Computed values

Within HSE, aluminum monoselenide (AlSe) (#71) is found to have a conventional cell volume (4 atoms) of 79.61 Å³ and a volume per atom of 19.90 Å³. Within PET-OMAD-S (machine-learned potential), AsB2In4P5 (#6) is found to have a conventional cell volume of 243.5 Å³ and a number of formula units Z of 1. Within rVV10, YbIn3 (Pm-3m) is found to have a conventional cell volume of 102.6 Å³, a number of formula units Z of 1 and a volume per atom of 25.64 Å³. AsIn8P7 (#146) was studied in PET-OMat-S (machine-learned potential), where its conventional cell volume (hexagonal axes) equals 1175 Å³ and its number of formula units Z equals 3. Within r²SCAN, Sr4Ga(CN2)N3 (P21/c) is found to have a conventional cell volume of 738.3 Å³ and a number of atoms in the cell of 44. Rb2MoWCl12 (R-3m) was studied in SevenNet-0 (machine-learned potential) (remark: doubtful: it relaxed to a cell whose proportions differ from the given one's by over 8%), where its conventional cell volume (hexagonal axes, 48 atoms) equals 1535 Å³. Within HISS, AlTe (C2/m) is found to have a conventional cell volume of 97.83 Å³ and a number of atoms in the cell of 4. Al3N4P (#156) was studied in GGA-PBE, where its conventional cell volume equals 174.8 Å³ and its number of formula units Z equals 2. C15 Fe2Lu was studied in r²SCAN, where its conventional cell volume equals 375.4 Å³ and its number of formula units Z equals 8. Ag3CsK2Sb2 (#166) was studied in HSE, where its conventional cell volume (hexagonal axes, 24 atoms) equals 810.5 Å³. NaCl-type lithium iodide was studied in PBE+D3(BJ), where its conventional cell volume equals 201.4 Å³ and its number of formula units Z equals 4. Au4Hf (#87) was studied in GGA-PBEsol, where its conventional cell volume equals 173.9 Å³, its number of formula units Z equals 2 and its volume per atom equals 17.39 Å³. GeHf3Ni2Si3 (#8) was studied in r²SCAN, where its conventional cell volume (Z = 2) equals 272.4 Å³. Hf2S3Se (Pm) was studied in vdW-DF-cx, where its conventional cell volume equals 136.0 Å³ and its number of atoms in the cell equals 6. BeH6Rb2Sr (#26) was studied in r²SCAN, where its conventional cell volume equals 1371 Å³ and its number of formula units Z equals 8. Within r²SCAN, MgS2 (#58) is found to have a conventional cell volume (6 atoms) of 116.6 Å³.